Calculations on trigonal Ca₂NF (calcium nitride fluoride) in P3̄m1, trigonal with LAK yield a unit cell volume of 63.41 Å³ and a number of atoms in the cell of 4.

With DFT (r2SCAN), we obtain for monoclinic O₈Sb₂Zn₃ in C2/c, monoclinic a volume of the unit cell of 632.8 Å³ and a number of atoms in the cell of 52.